Simulation summary

δ-UO3 by r2SCANh -> E_f -3.28 eV atom⁻¹ [measured: formation enthalpy -3.1461 eV/atom (δ, 298 K)]